When PbRbIO6 (#182) (at a temperature of 300 K) is calculated with r2SCAN, the lattice thermal conductivity is 2.6 W/m-K, the lattice thermal conductivity κ_pure of isotopically pure material is 2.6 W/m-K, the lattice contribution to the thermal conductivity with 100 nm grains is 1.9 W/m-K, the thermal diffusivity of the lattice is 1.5 mm²/s, the heat capacity at constant volume (Cv) is 1.78 MJ/(m³ K) and the heat-capacity-weighted mean anharmonic linewidth relative to frequency (%) is 2.0.
When ordered Hf0.5Zr0.5S3 (#6) (at a temperature of 600 K) is calculated with r2SCAN+rVV10, the lattice thermal conductivity along the a axis is 4.7 W/m-K, the b-direction phonon thermal conductivity kph is 10 W/m-K and the κL along c is 0.89 W/m-K.
When KMgP (potassium magnesium phosphide) (#129) (at a temperature of 300 K) is calculated with r2SCAN, the lattice thermal conductivity is 4.7 W/m-K, the lattice thermal conductivity κ_pure of isotopically pure material is 4.8 W/m-K, the lattice contribution to the thermal conductivity with 100 nm grains is 3.5 W/m-K, the thermal diffusivity of the lattice is 3.1 mm²/s, the heat capacity at constant volume (Cv) is 1.53 MJ/(m³ K) and the heat-capacity-weighted mean anharmonic linewidth relative to frequency (%) is 1.4.
We ran r2SCAN on ordered BaZr0.5Ti0.5O3 (#225) (at a temperature of 300 K) and found that its lattice thermal conductivity is 6.0 W/m-K, its lattice thermal conductivity κ_pure of isotopically pure material is 6.0 W/m-K, its lattice contribution to the thermal conductivity with 100 nm grains is 4.9 W/m-K, its thermal diffusivity of the lattice is 2.4 mm²/s, its heat capacity at constant volume (Cv) is 2.49 MJ/(m³ K) and its heat-capacity-weighted mean anharmonic linewidth relative to frequency (%) is 3.2.